r2SCAN meta-GGA run on ZnIn₂GeN₄ [#7] finished: compression modulus = 160 GPa
GGA-PBEsol run on LaY₂B₆ [#166] finished: compression modulus = 143 GPa
r2SCAN meta-GGA run on niobium oxytrifluoride [#9] finished: compression modulus = 34 GPa
r2SCAN meta-GGA run on tantalum dioxide [#61] finished: compression modulus = 218 GPa
r2SCAN meta-GGA run on CoRhP [#216] finished: compression modulus = 241 GPa
PET-MAD-S 1.6 (machine-learned potential) run on MgPbSnSe₃ [#156] finished: compression modulus = 53 GPa
r2SCAN+rVV10 run on AsP [#12] finished: compression modulus = 28 GPa
r2SCAN meta-GGA run on CaRu₂Si₂ [#139] finished: compression modulus = 125 GPa